formula & symmetry & case & theory & remark & result & lab value \\
\hline
orthorhombic LiAgSrCl$_{4}$ & Imma, no. 74 & - & r2SCAN+rVV10 & - & atomic volume 25 Å3/atom & - \\
ZrCoRhGa & F-43m & - & r2SCAN with spin–orbit coupling & - & MCA constant -0.76 MJ/m³; magnetocrystalline anisotropy energy -0.28 meV per magnetic atom & - \\
AlCr2VS6 & R3 & - & r2SCAN meta-GGA & - & saturation magnetisation μ_0M_s 0.54 T & - \\
Pt3FePdNi3 & P4mm & - & r2SCAN meta-GGA & - & E$_{form}$ -0.1 eV per atom & - \\
Ba4In6O13 & Iba2 & - & strained cells' levels (r2SCAN, without spin-orbit coupling) & - & hole deformation potential 3.8 eV & - \\
tetragonal Mg$_{2}$WRh$_{3}$ & P4/mmm, no. 123 & - & WC & doubtful: it includes the strain energy of another functional's geometry & E$_{form}$ -0.3 eV per atom & - \\
Cu2InVS4 & Ama2 & - & r2SCAN meta-GGA & - & occupation n_3d per Cu atom 9.6; centre of gravity of the occupied Cu 3d states with respect to the top of the valence band -2.38 eV; occupation n_5s per In atom 1.9; centre of gravity of the occupied In 5s states with respect to the top of the valence band -2.88 eV; occupation n_5p per In atom 0.9; occupation n_3d per V atom 3.9 & - \\
Ru3CuAl2 & P4/mmm & - & optB86b-vdW & - & atomic volume 13 Å3/atom & - \\
rhombohedral CoGaV$_{3}$Se$_{8}$ & R3m, no. 160 & at 600 K & r2SCAN meta-GGA & - & lattice contribution to the thermal conductivity 2.7 W/m-K; lattice thermal conductivity κ$_{l}$ in the absence of isotopic disorder 2.7 W/m-K; lattice thermal conductivity κ$_{L}$ for 100 nm grains 1.8 W/m-K; phonon thermal diffusivity 1.4 mm²/s; volumetric heat capacity at constant volume 1.98 MJ/(m³ K); heat-capacity-weighted anharmonic linewidth-to-frequency ratio in percent 2.7 & - \\
monoclinic Gd$_{2}$HgC$_{2}$ & C2/c, no. 15 & - & r2SCAN meta-GGA & - & total magnetic moment per atom 0.0 μB/atom & - \\
a-Si$_{0.55}$Y$_{0.36}$Mg$_{0.09}$O$_{1.73}$ & - & - & r2SCAN+rVV10 & a learned potential made the glass & Cahill–Pohl κ$_{min}$ at room temperature 1.1 W/m-K; Cahill–Pohl κ$_{min}$ in the high-temperature limit 1.2 W/m-K; longitudinal acoustic (LA) sound velocity v$_{LA}$ 5.77 km s⁻¹; transverse acoustic velocity 3.27 km s⁻¹ & - \\
cubic AlP(100)/orthorhombic Sr$_{2}$Si(001) heterojunction & - & - & r2SCAN+rVV10 with HSE06 band edges & - & band offset VBM(AlP) − VBM(Sr$_{2}$Si) -1.33 eV; band offset CBM(AlP) − CBM(Sr$_{2}$Si) 0.15 eV & - \\
tetragonal PdCr(NH$_{3}$)$_{4}$O$_{4}$ & I4$_{1}$/amd, no. 141 & - & r2SCAN+rVV10 & - & nearest-neighbour N–H distance 1.03 angstrom; nearest-neighbour Cr–O distance 1.64 angstrom; nearest-neighbour Pd–N distance 2.04 angstrom & - \\
tetragonal Ca$_{3}$AuZn$_{2}$ & P4/mmm, no. 123 & - & r2SCAN meta-GGA & - & atomic volume 24 Å3/atom & - \\
alpha-BeO & - & substitutional B on the Be site paired with substitutional Li on the Be site & HSE06 hybrid DFT & B_Be–Li_Be(-6) can rearrange into a lower defect; some electrons of B_Be–Li_Be(-6) may be the host's own; B_Be–Li_Be(-6) may not be converged; shallow levels aren't counted & lowest stable charge state -6 e & - \\
cubic Mg$_{2}$Sc$_{6}$N & Fm-3m, no. 225 & - & MS1 & - & density of states within about 0.2 eV of the Fermi energy 0.847 states/eV per atom & - \\
cubic ZnS(100)/cubic GaP(100) heterojunction, fit 2 & - & - & r2SCAN+rVV10 with dielectric-dependent hybrid r2SCAN band edges & - & band offset VBM(ZnS) − VBM(GaP) -0.92 eV & the interface of ZnS with GaP: valence band offset = 0.83 eV (GaP's edge is the higher) \\
orthorhombic TiCo$_{2}$Sn$_{2}$ & Pmmn, no. 59 & - & r2SCAN meta-GGA & - & maximum ρλ over the transport axes 123 ×10⁻¹⁶ Ω m²; spin polarisation of the current 7 % & - \\
triclinic GdLuY$_{2}$RuBr$_{5}$ & P1, no. 1 & - & r2SCAN+U & - & atomic volume 30 Å3/atom & - \\
monoclinic BaY$_{4}$Si$_{5}$O$_{17}$ & P2$_{1}$/m, no. 11 & - & r2SCAN meta-GGA & - & hole effective mass m$_{h}$* at 7° to the [10−1] axis 8.9 m₀; hole effective mass m$_{h}$* at 6° to the [101] axis 17 m₀; hole effective mass along b 23 m₀ & - \\
K2Pu2SnS6 & C2/m & - & r2SCAN+rVV10 & - & occupation n_3p per K atom 6.0; centre of gravity of the occupied K 3p states with respect to the top of the valence band -14.21 eV; occupation n_6d per Pu atom 2.0; occupation n_5f per Pu atom 5.3; centre of gravity of the occupied Pu 5f states with respect to the top of the valence band -0.72 eV; occupation n_5s per Sn atom 1.2 & - \\
Y6AgSi2S14 & P1 & - & r2SCAN shifted to the HSE06 gap & - & calculated blueshift of the absorption onset from the bandgap 0.05 eV; direct-transition absorption onset at α = 10 × 10⁴ cm⁻¹ 0.89 eV; α$_{dir}$(589 nm) 12 per μm; ideal PCE at 0.5 μm absorber thickness (direct transitions only) 20.3 % & - \\
tetragonal BaAgSeF & P4/nmm, no. 129 & - & r2SCAN with spin–orbit coupling & - & ratio of electrical conductivity to relaxation time at 900 K without doping 0.00017 ×10¹⁸ per Ω m s & - \\
tetragonal Mg$_{4}$ZrZn$_{5}$ & P4/mmm, no. 123 & - & PET-OMat-S (machine-learned potential) & - & bulk modulus B$_{0}$ 58 GPa & - \\